Computed values

We ran r2SCAN+D3(BJ)-ATM on triclinic C$_{9}$H$_{4}$Cl$_{3}$IO (P-1, #2) and found that its unit cell volume (Z = 2) is 546.2 Å³. We ran r2SCAN+rVV10 on orthorhombic Al$_{2}$N$_{4}$SiZn (Pmn2$_{1}$, #31) and found that its conventional cell volume is 164.8 Å³ and its number of formula units Z is 2. We ran DFT (PBEsol) on monoclinic AsAuO$_{6}$Sr$_{2}$ (C2/m, #12) and found that its conventional cell volume (Z = 2) is 265.5 Å³. We ran PET-MAD-S 1.6 (machine-learned potential) on orthorhombic palladium monotelluride (Cmcm, #63) and found that its unit cell volume is 175.2 Å³ and its number of atoms in the cell is 8. We ran MACE-MPA-0 (machine-learned potential) on tetragonal Ag$_{2}$Ni$_{2}$SbSn (P4mm, #99) and found that its volume of the unit cell (Z = 1) is 104.9 Å³. We ran PET-OMat-S (machine-learned potential) on YCo6Ge6 (P6/mmm) and found that its cell volume is 176.7 Å³ and its number of atoms in the cell is 13. We ran r2SCAN meta-GGA on tetragonal Au$_{4}$PtZn$_{5}$ (P4/mmm, #123) and found that its conventional cell volume (Z = 1) is 153.4 Å³ and its volume per atom is 15.34 Å³. When tetragonal AgBaO$_{4}$P (P-42$_{1}$m, #113) is calculated with r2SCAN meta-GGA, the unit-cell volume (Z = 2) is 256.7 Å³. We ran r2SCAN meta-GGA on V3Cr3C (Fd-3m) and found that its conventional cell volume is 1282 Å³ and its number of atoms in the cell is 112. We ran DFT-LDA on Cs2Sn2O3 (R-3m) and found that its volume of the unit cell (hexagonal axes) is 505.5 Å³ and its number of atoms in the cell is 21. We ran DFT (PBEsol) on monoclinic Nb$_{2}$Ta$_{2}$Ti (C2/m, #12) and found that its unit cell volume (Z = 2) is 173.6 Å³. When LiLa2NbO6 (P21/c) is calculated with SevenNet-0 (machine-learned potential), the unit cell volume (20 atoms) is 266.5 Å³ and the volume per atom is 13.32 Å³. When orthorhombic silicon dioxide (P2$_{1}$2$_{1}$2$_{1}$, #19) is calculated with DFT (PBEsol), the unit cell volume (24 atoms) is 358.1 Å³. When half-Heusler PtSnTh is calculated with r2SCAN meta-GGA, the unit cell volume is 314.0 Å³, the number of atoms in the cell is 12 and the volume per atom is 26.17 Å³. We ran DFT (PBE) on tetragonal H$_{2}$MgO$_{5}$P$_{2}$ (P-4, #81) and found that its unit cell volume is 427.2 Å³ and its number of atoms in the cell is 20. We ran r2SCAN meta-GGA on monoclinic Bi$_{4}$MoO$_{12}$W (P2$_{1}$, #4) and found that its volume of the conventional unit cell is 500.4 Å³ and its number of formula units Z is 2. We ran AM05 on monoclinic MgO$_{2}$Zn (Cm, #8) and found that its volume of the conventional unit cell is 385.3 Å³ and its number of formula units Z is 8. When trigonal Co$_{6}$Ge$_{2}$HfNbTa$_{2}$ (P3m1, #156) is calculated with MACE-MPA-0 (machine-learned potential), the cell volume is 160.5 Å³ and the number of formula units Z is 1. When Mn3(P2O7)2 (P-1) is calculated with r2SCAN+U, the unit cell volume (42 atoms) is 538.4 Å³. We ran DFT (PBEsol) on cubic Ba$_{3}$Ca (Fm-3m, #225) and found that its cell volume V is 796.0 Å³ and its number of atoms in the cell is 16. When rhombohedral F$_{6}$NiSn (R-3, #148) is calculated with DFT (PBEsol), the unit-cell volume (hexagonal axes, Z = 3) is 313.0 Å³ and the volume per atom is 13.04 Å³. We ran r2SCAN meta-GGA on tetragonal CdLi$_{2}$SnTe$_{4}$ (I-4, #82) and found that its conventional cell volume (Z = 2) is 534.1 Å³. We ran MACE-MPA-0 (machine-learned potential) on tetragonal Fe$_{3}$NV (P4/mmm, #123) and found that its cell volume V is 54.60 Å³, its number of atoms in the cell is 5 and its volume per atom is 10.92 Å³. We ran PET-OMat-S (machine-learned potential) on trigonal Pb$_{6}$SiSn (P3m1, #156) and found that its unit-cell volume (8 atoms) is 314.7 Å³ and its volume per atom is 39.33 Å³.